DFT results

* ZnPd<sub>2</sub>Ba (Pmmn): TM (remark: doubtful: it includes the strain energy of another functional's geometry) E<sub>form</sub> -0.45 eV per atom